r²SCAN run on orthorhombic Mg3V2O8 in Cmce finished: elastic stiffness constant C44 = 64.0 GPa, elastic stiffness constant C55 = 82.2 GPa, elastic stiffness constant C66 = 65.0 GPa